Computed values

With HSE06, we obtain for NaCu₂ZrCl₈ (#2) a calculated least direct gap of 1.01 eV.
With r2SCAN+rVV10, we obtain for C₁₀H₁₂AgN₅O₃ (#15) an energy above hull of 309 meV/atom, a cohesive energy of 4.67 eV/atom and a density of 1.94 g/cm³.
Calculations on Sc2Cu2P3 (C2/m) with r2SCAN yield an interband ε2 (3 eV) of 13 and an interband ε2 (5 eV) of 8.3.
Calculations on Rb4Ge(P2S6)2 (C2/c) with r2SCAN+rVV10 yield an energy above hull of 0.0 meV/atom, a cohesive energy of 3.60 eV/atom and a density of 2.72 g/cm³. In the lab, Rb4Ge(P2S6)2 (monoclinic) shows a density of 2.669 g/cm³ (X-ray diffraction).